First-principles data

alpha-cristobalite GeO2 [P41212] was studied in MACE-MPA-0 (machine-learned potential), where its unit-cell volume (12 atoms) equals 193.2 Å³.

rubidium zirconium titanium arsenide (Rb4ZrTiAs4) [I222, no. 23] was studied in PET-OMat-S (machine-learned potential), where its unit-cell volume equals 733.2 Å³ and its number of formula units Z equals 2.

Co2NiSn2S2 [C2/m] was studied in PBE, where its unit-cell volume (14 atoms) equals 225.8 Å³.

Within r2SCAN+rVV10, protactinium(V) fluoride [P4/nbm, no. 125] is found to have a unit-cell volume of 141.7 Å³ and a number of atoms in the cell of 12.

Within PET-OMat-S (machine-learned potential), the Au-Ag compound AuAg3 [Pmmn, no. 59] is found to have a unit-cell volume (Z = 2) of 142.6 Å³ and a volume per atom of 17.83 Å³.

Within r2SCAN+D3(BJ), WTi2VO8 [Cmmm] (remark: not the ground state) is found to have a unit-cell volume of 253.9 Å³, a number of formula units Z of 2 and a volume per atom of 10.58 Å³.

Within LDA, Sr2FeO3 [Immm] is found to have a unit-cell volume of 162.5 Å³, a number of formula units Z of 2 and a volume per atom of 13.54 Å³.

Within r²SCAN, lead titanium oxide (Pb3TiO6) [Cmc2_1, no. 36] is found to have a unit-cell volume of 619.2 Å³ and a number of formula units Z of 4.

the Zr-Nb-V-Ir compound ZrNbV4Ir2 [Pm, no. 6] was studied in PET-MAD-S 1.6 (machine-learned potential), where its unit-cell volume equals 122.0 Å³ and its number of atoms in the cell equals 8.

Within PET-MAD-S 1.6+D3(BJ) (machine-learned potential), strontium bismuth oxide (SrBi2O4) [C2/m, no. 12] is found to have a unit-cell volume (28 atoms) of 506.9 Å³ and a volume per atom of 18.10 Å³.

Within r²SCAN, the Co-In compound Co3In2 [R-3m, no. 166] is found to have a unit-cell volume (hexagonal axes, Z = 6) of 462.9 Å³.

cadmium mercury telluride (CdHgTe2) [P-4m2, no. 115] was studied in PET-OMat-S (machine-learned potential), where its unit-cell volume (4 atoms) equals 146.8 Å³.

Within PBEsol, gallium aluminum arsenide (Ga2AlAs3) [P3m1, no. 156] is found to have a unit-cell volume of 136.6 Å³, a number of atoms in the cell of 6 and a volume per atom of 22.77 Å³.

Within HSE12s, titanium tantalum silicide (Ti2Ta3Si4) [P2_1/c, no. 14] is found to have a unit-cell volume of 277.8 Å³, a number of formula units Z of 2 and a volume per atom of 15.43 Å³.

Tl3Ga3SeS2Te3 [P1, no. 1] was studied in rVV10, where its unit-cell volume (12 atoms) equals 362.1 Å³.

Within r²SCAN, barium cobalt nitride (BaCoN3) [Cmcm, no. 63] is found to have a unit-cell volume (20 atoms) of 298.2 Å³.

strontium scandium telluride (SrSc3Te6) [C2/m, no. 12] was studied in PBEsol, where its unit-cell volume equals 658.4 Å³ and its number of atoms in the cell equals 20.

GdYO2F2 [C2/m, no. 12] was studied in HSE06, where its unit-cell volume equals 323.8 Å³, its number of atoms in the cell equals 24 and its volume per atom equals 13.49 Å³.

Within r²SCAN, ThCuAsO [P4/nmm] is found to have a unit-cell volume of 133.0 Å³ and a number of formula units Z of 2.

Within r2SCAN+rVV10, nickel(II) pyrovanadate [C2/c, no. 15] (remark: not the ground state) is found to have a unit-cell volume of 566.3 Å³ and a number of atoms in the cell of 44.

Within PBEsol, europium copper silicide (EuCu2Si2) [I4/mmm, no. 139] is found to have a unit-cell volume of 159.1 Å³ and a number of atoms in the cell of 10.

Within r²SCAN, zirconium titanium nitride (ZrTi5N6) [P-3m1, no. 164] is found to have a unit-cell volume (Z = 1) of 118.9 Å³.

TaSiB2 [R-3m, no. 166] was studied in PBEsol, where its unit-cell volume (hexagonal axes, Z = 3) equals 131.8 Å³ and its volume per atom equals 10.99 Å³.

zinc orthosilicate [I4/mmm, no. 139] was studied in MACE-MPA-0 (machine-learned potential), where its unit-cell volume (14 atoms) equals 133.0 Å³.

Within PET-OMAD-S (machine-learned potential), sodium hydroselenide [Ama2, no. 40] is found to have a unit-cell volume (Z = 4) of 246.7 Å³ and a volume per atom of 20.56 Å³.

Within r2SCAN+U, LaCuTa2O7Cl [P4/mmm, no. 123] is found to have a unit-cell volume of 176.0 Å³, a number of atoms in the cell of 12 and a volume per atom of 14.67 Å³.

Within r2SCAN+U, lithium hexafluoromanganate(IV) [P321, no. 150] is found to have a unit-cell volume of 275.9 Å³ and a number of formula units Z of 3.

Within r²SCAN, NaSi2N3 [P6_1, no. 169] is found to have a unit-cell volume of 373.0 Å³ and a number of formula units Z of 6.

CoPtCu [Imm2] was studied in EAM (force field), where its unit-cell volume (Z = 2) equals 72.85 Å³.

Within r2SCAN+D3(BJ), TiWS3Se [P3m1, no. 156] is found to have a unit-cell volume (Z = 1) of 114.6 Å³.

Within r²SCAN, GaCr5Se8 [C2/m] is found to have a unit-cell volume of 600.3 Å³, a number of formula units Z of 2 and a volume per atom of 21.44 Å³.

Within PET-OMat-S (machine-learned potential), strontium zirconium trioxide [P4mm, no. 99] is found to have a unit-cell volume of 73.15 Å³ and a number of formula units Z of 1.